Chevrel-phase CeMo6Se8 [R-3] by DFT (r2SCAN) => density 7.07 g/cm³
CaCu$_{6}$Al$_{5}$ [Fddd] by DFT (r2SCAN) => states at the Fermi level 0.22 per eV per atom
NiRh5Ga4 [P4/mmm] by DFT (r2SCAN) => unscreened plasma energy of free electrons 3.95 eV, least unscreened plasma energy over polarisations 3.52 eV, lowest plasmon 19.43 eV, sunlight absorbed by an opaque piece 44 %, daylight through a 10 nm film 21 %, width of hyperbolic range 0.00 eV
Sc$_{5}$Zr$_{2}$S$_{8}$ [I4/mmm] by r²SCAN+rVV10 => volume 18.5 Å³/atom
Zr$_{3}$Te$_{4}$ [P6$_{3}$/m] by r²SCAN+rVV10 => field gradient Vzz (Zr) 3.48 ×10²¹ V/m², field gradient's asymmetry (Zr) 0.53, quadrupole coupling size (Zr) 14.8 MHz, highest NQR line (Zr) 4.23 MHz
ordered CdTe$_{0.25}$Se$_{0.75}$ [P-43m] by r²SCAN+rVV10 and r²SCAN (remark: signs depend on the cell's orientation) => piezoelectric stress coefficient (e14) -0.18 C/m²
CS$_{2}$ [P4$_{2}$/mnm] by DFT (LDA) (remark: doubtful) => mean electron mass 0.97 m_e
Ag$_{3}$AuC$_{4}$N$_{4}$S$_{4}$ [Pm] by DFT-PBEsol => mean electronic relative permittivity 4.384, long-wavelength refractive index (mean over directions) 2.094
D019 Fe$_{3}$Ga [P6$_{3}$/mmc], 120° magnetic order by hybrid DFT (HSE06) => calculated band gap 0.00 eV
NaCuZr$_{2}$F$_{11}$(011) surface [P-1], top layer half a layer of F, then 2 F, from the bulk band edges by hybrid DFT (HSE06) => surface ionization energy 9.88 eV
GdBiO$_{3}$ [R-3] by r²SCAN and HSE06 => highest polar longitudinal frequency 611 cm-1
CdTe2O5 [C2/c] by SevenNet-l3i5+D3(BJ) (machine-learned potential) => energy of formation -1.11 eV/atom
4H-AlN [P6$_{3}$mc], N-on-Al antisite defect, position 2a, x/a = 0, y/b = 0, z/c = 0 by DD-RSH-CAM (remark: further charges may be stable) => transition level above valence band (-1/-2) 4.32 eV, transition level below conduction band (-1/-2) 2.01 eV
tetragonal AgNi₂MnN [No. 123] by DFT (r2SCAN) => largest spin moment within a sphere 3.23 μB
La$_{4}$Ni$_{8}$AgAuSb$_{6}$ [I-42m] by BEEF-vdW (remark: doubtful: it includes the strain energy of another functional's geometry) => energy of formation -0.63 eV/atom
InAlF4 [C2/m] by r²SCAN+rVV10 => hole mass (along b) 0.22 m_e, hole mass (along c) 1.0 m_e, hole mass (normal to the bc plane) 43 m_e
Cs$_{2}$PbGe [I-42d] by r²SCANh => calculated least direct gap 1.31 eV, calculated band gap with spin-orbit coupling 1.22 eV, density 5.17 g/cm³, energy above competing phases 18 meV/atom
Au4Cu3Hg [I4/mmm], on the lattice of Au4Cu3Zn by hybrid DFT (HSE06) => calculated band gap 0.00 eV
Sr$_{2}$CuAl [R3m] by r²SCAN+rVV10 => calculated band gap 0.00 eV
CsNaPuO3 [P21/m] by DFT (r2SCAN) => energy above hull 58 meV/atom, cohesive energy 4.71 eV/atom, density 6.17 g/cm³, formation energy with spin-orbit coupling -2.475 eV/atom
HfMoSe2Te2 [P-3m1] by rVV10 => elastic constant C44 15.54 GPa, Poisson's ratio (Hill average) 0.224
CdZnTe$_{2}$ [I-42d] by r²SCAN+rVV10 and r²SCAN => strongest infrared line 174 cm-1, strongest infrared line's intensity 118 km/mol, total infrared intensity 520 km/mol, highest polar longitudinal frequency 197 cm-1
P3$_{1}$21 Te (10-10)/P6$_{3}$/mmc InSe (0001) heterointerface by r²SCAN+rVV10 with HSE06 band edges => valence offset (film less substrate) 0.92 eV, conduction offset (film less substrate) 0.21 eV
BaYMg$_{6}$ [P-6m2] by DFT (r2SCAN) => colour CIELAB (L*) 85, colour CIELAB (a*) 3, colour CIELAB (b*) 9, colour CIELAB (C*) 10